Simulation summary

## RbAt (rubidium astatide) (#225)
r²SCAN+rVV10 results
energy above hull: 0.0 meV/atom
density: 4.71 g/cm³
formation energy with spin-orbit coupling: -1.401 eV/atom

## TaCoPd₂ (#38)
r²SCAN results
formation energy: -0.25 eV/atom

## RbKSnSe3 (P-1)
r²SCAN+rVV10 results
mean Bader charge (Rb): 0.82 e
mean Bader charge (K): 0.82 e
mean Bader charge (Sn): 1.25 e
mean Bader charge (Se): -0.96 e

## TlCd2InCl8 (C2/m)
r²SCAN+rVV10 results
electron mass (along b): 0.47 m_e
electron mass (at 11° from [101]): 0.71 m_e
electron mass (at 6° from [10−1]): 1.4 m_e

## CaLa₂PdO₆ (#14), negative charge carriers (e⁻)
HSE06 with spin–orbit coupling results
Seebeck coefficient at 600 K (doping 1e+18 per cm³): -783 μV/K
Seebeck coefficient at 600 K (doping 1e+19 per cm³): -585 μV/K
Seebeck coefficient at 600 K (doping 1e+20 per cm³): -387 μV/K
Seebeck coefficient at 600 K (doping 1e+21 per cm³): -197 μV/K

## Cs2Y2SeS3 (P3m1)
r²SCAN+rVV10 results
electron density of states mass: 1.2 m_e
effective density of conduction states at 300 K: 3.3e+19 per cm³
distance to the next conduction band: 0.31 eV
hole mass: 1.0 m_e
hole density of states mass: 2.3 m_e
effective density of valence states at 300 K: 8.8e+19 per cm³

## CoFeP₄O₁₂ (#15)
r²SCAN+U and HSE06 results
highest polar longitudinal frequency: 1365 cm-1

## K₂AgAuS₂ (#12)
r²SCAN+rVV10 results
energy above hull: 3 meV/atom
cohesive energy: 3.31 eV/atom
density: 4.80 g/cm³
formation energy with spin-orbit coupling: -0.811 eV/atom

## TiSiC₂ (#160), R3m ordering, 38% unlike pairs
PBEsol results
electron effective mass: 0.92 m_e

## Pb₃SnSe₂Te₂ (#160)
MS2 results
calculated widest gap near the Fermi level: 0.419 eV
calculated gap between filled and empty levels: 0.419 eV

## Co₂Zn₂Ge (#164)
HSE06 results
formation energy: 0.21 eV/atom

## Hf₃Rh₂AuAl₃ (#189)
PBEsol results
volume: 17.1 Å³/atom

## ZnN4H8Cl2 (C2/m)
r²SCAN+rVV10 results
mean phonon frequency (Zn): 141 cm-1
mean phonon frequency (N): 648 cm-1
mean phonon frequency (H): 1802 cm-1
mean phonon frequency (Cl): 141 cm-1

## La₂Cu₂O₅ (#2)
r²SCAN results
energy above hull: 32 meV/atom
cohesive energy: 5.69 eV/atom
density: 6.93 g/cm³

## Ba₂CuGa₇ (#115)
r²SCAN results
field gradient Vzz (Ba): -3.80 ×10²¹ V/m²
field gradient's asymmetry (Ba): 0.77
quadrupole coupling size (Ba): 21.7 MHz
highest NQR line (Ba): 11.9 MHz
field gradient Vzz (Cu): -1.59 ×10²¹ V/m²
field gradient's asymmetry (Cu): 0.00

## Sr₃ScInSb₄ (#58)
r²SCAN results
magnetic moment: 0.00 μB/atom

## KNa₂AgO₂ (#58)
r²SCAN results
electrons per atom (filled shells, K 3p): 6.0
band centre from the valence band top (filled shells, K 3p): -12.97 eV
electrons per atom (filled shells, Ag 4d): 9.6
band centre from the valence band top (filled shells, Ag 4d): -3.39 eV
electrons per atom (filled shells, O 2p): 5.3
band centre from the valence band top (filled shells, O 2p): -1.20 eV

## BaAgScTe₃ (#63)
r²SCAN+rVV10 results
field gradient Vzz (Ag): 1.28 ×10²¹ V/m²
field gradient's asymmetry (Ag): 0.84
field gradient Vzz (Ba): -0.80 ×10²¹ V/m²
field gradient's asymmetry (Ba): 0.21
quadrupole coupling size (Ba): 4.59 MHz
highest NQR line (Ba): 2.31 MHz

## C11H19NO (P21)
r²SCAN+rVV10 results
distance to the next valence band: 0.00 eV

## BaF4 (P21/m), holes
r²SCAN with spin–orbit coupling results
highest power factor over relaxation time (300 K): 79 ×10¹⁰ W/(m K² s)
highest power factor over relaxation time (600 K): 100 ×10¹⁰ W/(m K² s)
highest power factor over relaxation time (900 K): 100 ×10¹⁰ W/(m K² s)

## TaPdTe3S (P3m1)
r²SCAN+D3(BJ) results
remark: without LO-TO splitting
highest zone-center phonon: 290 cm-1

## Mg₂TaPt₃Sb₃ (#9)
r²SCAN results
hole mass (at 2° from c): 0.23 m_e
hole mass (along b): 0.60 m_e
hole mass (at 2° from the normal to the bc plane): 1.2 m_e

## CaRh₄Ga₂Si (#166)
r²SCAN results
shear modulus: 41.4 GPa
Young's modulus: 107 GPa
Poisson ratio: 0.29
density: 8.36 g/cm³
hydrostatic bulk modulus: 51.8 GPa
universal anisotropy index: 3.2

## TiVNbN₃ (#156)
LDA results
formation energy: -1.67 eV/atom